Simulation summary

MACE-MPA-0+D3(BJ) (machine-learned potential) predicts that magnesium molybdate [P4/nbm] has a unit cell volume of 130.1 Å³ and a number of atoms in the cell of 12.
LAK gives HfMo2O [Cmmm] a unit cell volume of 120.9 Å³ and a number of atoms in the cell of 8.
r2SCAN+rVV10 gives BaCrO$_3$ [P6$_3$/mmc] a unit cell volume (10 atoms) of 134.6 Å³ and a volume per atom of 13.46 Å³.
r2SCAN gives ScPt$_2$Si [Cmcm] a unit cell volume (16 atoms) of 253.9 Å³.
r2SCAN gives skutterudite Sn$_3$Ir$_2$Se$_3$ [R$\bar{3}$] a unit cell volume (hexagonal axes) of 2202 Å³ and a number of atoms in the cell of 96.
r2SCAN predicts that LaNi$_8$ [R$\bar{3}$m] has a unit cell volume (hexagonal axes) of 719.3 Å³ and a number of atoms in the cell of 54.
r2SCAN+U gives BeMo2O4 [Ima2] a unit cell volume (28 atoms) of 284.5 Å³ and a volume per atom of 10.16 Å³.
PET-OMat-S (machine-learned potential) gives B1 calcium monotelluride a unit cell volume of 262.1 Å³, a number of formula units Z of 4 and a volume per atom of 32.76 Å³.
HSE06 predicts that Sc$_5$AsTe$_4$ [Immm] has a unit cell volume (20 atoms) of 483.0 Å³.
r2SCAN+D3(BJ) predicts that wolframite-type ScTaO4 [P2/c] has a unit cell volume of 138.6 Å³, a number of formula units Z of 2 and a volume per atom of 11.55 Å³.
PET-OMAD-S (machine-learned potential) predicts that ZrRu [Cmcm] has a unit cell volume (16 atoms) of 273.9 Å³.
r2SCAN predicts that Al$_5$As$_3$S$_3$ [Pmm2] has a unit cell volume (Z = 1) of 251.6 Å³.
PBEsol gives 10H-ZnS [P63mc] a unit cell volume (20 atoms) of 383.9 Å³ and a volume per atom of 19.20 Å³.
PET-OMat-S (machine-learned potential) predicts that MgLa$_2$VO$_6$ [R$\bar{3}$] has a unit cell volume (hexagonal axes, Z = 3) of 368.6 Å³.
PBE gives Ta$_4$Fe$_7$Si$_6$ [Im$\bar{3}$m] a unit cell volume (34 atoms) of 433.5 Å³ and a volume per atom of 12.75 Å³.
PBEsol gives RuPd$_2$Au$_6$ [Immm] a unit cell volume of 289.3 Å³, a number of formula units Z of 2 and a volume per atom of 16.07 Å³.